As measured, NiCl2 (R-3m) has a cohesive energy of 3.37 eV per atom (heats of formation). CdCl2-type NiCl2 [R-3m] was studied in r2SCAN, where its cohesive energy per atom equals 3.49 eV atom⁻¹.
Within r2SCAN, NaInSe2 [R-3m] is found to have a cohesive energy per atom of 3.15 eV atom⁻¹.